First-principles data

- Mn4Co5Cu3Al4 (P-43m, No. 215): MACE-MPA-0 (machine-learned potential) cell volume per atom 12 Å³ per atom